DFT results

* V4AuInC2 in P-6m2: r²SCAN DOS at E_F with SOC 0.55 per eV per atom
* HfNb2Au in P4mm: r²SCAN DOS at E_F with SOC 0.86 per eV per atom
* InAu4Ag5 in C2/m, No. 12: r²SCAN DOS at E_F with SOC 0.25 per eV per atom
* AgPt6Ni in P4/mmm, No. 123: r²SCAN DOS at E_F with SOC 0.85 per eV per atom
* MoSc2BiO8 in Cmmm, No. 65: r²SCAN DOS at E_F with SOC 0.14 per eV per atom
* AuBa in Pm-3m, No. 221: r²SCAN DOS at E_F with SOC 0.78 per eV per atom
* Ba4RhRe2O12 in R3m: r²SCAN DOS at E_F with SOC 0.25 per eV per atom
* In3Au2Pd2 in Cmmm, No. 65: r²SCAN DOS at E_F with SOC 0.33 per eV per atom
* CaBe2Ge2-type Ir2GdSi2: r²SCAN DOS at E_F with SOC 0.41 per eV per atom
* L10 PtMn: r²SCAN DOS at E_F with SOC 0.09 per eV per atom, cohesive energy per atom with spin-orbit coupling (SOC) 4.93 eV per atom
* La3Rh2Pt7 in R-3m: r²SCAN DOS at E_F with SOC 0.66 per eV per atom, cohesive energy per atom with spin-orbit coupling (SOC) 5.76 eV per atom
* Al4IrNiCo2 in R-3m, No. 166: r²SCAN DOS at E_F with SOC 0.20 per eV per atom, cohesive energy per atom with spin-orbit coupling (SOC) 5.02 eV per atom
* HfGa3 in Pm-3m: r²SCAN DOS at E_F with SOC 0.33 per eV per atom
* AuCoCaP in P4/nmm, No. 129: r²SCAN DOS at E_F with SOC 0.50 per eV per atom
* Ba2PdAgSb2 in P-6m2: r²SCAN+rVV10 DOS at E_F with SOC 0.25 per eV per atom
* ordered SrAu2In0.5Al1.5 in P-4m2, No. 115: r²SCAN DOS at E_F with SOC 0.42 per eV per atom